DFT results

Calculations on WMo (C2/m) with r²SCAN yield an electronic DOS at the Fermi energy of 0.43 per eV per atom.
Calculations on Ru12Al2Ge (I4/m) with GGA-PBEsol yield a volume of 13.5 Å³/atom.